We ran r2SCAN meta-GGA on CaY2SnN (P4/mmm) and found that its energy above hull is 52 meV/atom, its cohesive energy is 4.87 eV/atom, its states at Fermi level is 0.39 per eV per atom, its unenhanced Sommerfeld coefficient is 4.60 mJ/(mol K²), its density is 5.24 g/cm³ and its formation energy with spin-orbit coupling is -1.193 eV/atom.

When Mn2Pd5Zn (Pbam) is calculated with r2SCAN meta-GGA, the energy above hull is 0.0 meV/atom, the cohesive energy is 4.06 eV/atom, the states at Fermi level is 0.24 per eV per atom, the unenhanced Sommerfeld coefficient is 4.48 mJ/(mol K²) and the density is 10.05 g/cm³.

We ran PBEsol+DMFT on BaTiRuO6 (P-31m) and found that its electronic heat capacity coefficient γ is 10.395 mJ/(mol K²).

When Sr2Al7Sn (P-4m2) is calculated with r2SCAN meta-GGA, the energy above hull is 51 meV/atom, the cohesive energy is 3.44 eV/atom, the states at Fermi level is 0.24 per eV per atom, the unenhanced Sommerfeld coefficient is 5.7 mJ/(mol K²), the density is 3.43 g/cm³ and the formation energy with spin-orbit coupling is -0.238 eV/atom.

When LaNiSn2 (Cmcm) is calculated with r2SCAN meta-GGA, the vibrational entropy (50 K) is 22.8 J/(mol K), the vibrational entropy (100 K) is 64.0 J/(mol K), the vibrational entropy (200 K) is 122.8 J/(mol K), the vibrational entropy (298 K) is 160.4 J/(mol K), the vibrational entropy (600 K) is 228.8 J/(mol K) and the vibrational entropy (1000 K) is 279.6 J/(mol K).

We ran r2SCAN meta-GGA on Hf6CuAl2 (P-62m) and found that its energy above hull is 13 meV/atom, its cohesive energy is 5.74 eV/atom, its states at Fermi level is 0.72 per eV per atom, its unenhanced Sommerfeld coefficient is 15.30 mJ/(mol K²), its density is 11.14 g/cm³ and its formation energy with spin-orbit coupling is -0.274 eV/atom.

When Y2As4O9 (P-1) is calculated with r2SCAN meta-GGA, the isochoric heat capacity (50 K) is 58 J/(mol K), the isochoric heat capacity (100 K) is 138 J/(mol K), the isochoric heat capacity (200 K) is 237 J/(mol K), the isochoric heat capacity (298 K) is 290 J/(mol K), the isochoric heat capacity (600 K) is 346 J/(mol K) and the isochoric heat capacity (1000 K) is 363 J/(mol K).

We ran r2SCAN meta-GGA on ZrNb2B4 (Immm) and found that its energy above hull is 24 meV/atom, its cohesive energy is 7.11 eV/atom, its states at Fermi level is 0.15 per eV per atom, its unenhanced Sommerfeld coefficient is 2.38 mJ/(mol K²) and its density is 6.96 g/cm³.